## magnesium selenate (MgSeO₄) [Cmcm, No. 63], C_O, Wyckoff position 8g (0.25, 0.47, 0.25)
r²SCAN with HSE06 band edges results
ZPL energy for electron capture by the +2 charge state: 3.36 eV
classical energy barrier to non-radiative electron capture by the defect in charge state +2: 0.13 eV